Computed values

La2PtAg (space group P21/m)
functional: r²SCAN
shear modulus μ: 13.1 GPa
E-modulus: 36.9 GPa
transverse contraction ratio: 0.41
crystal density: 8.96 g/cm³
B: 65.1 GPa
universal anisotropy: 1.2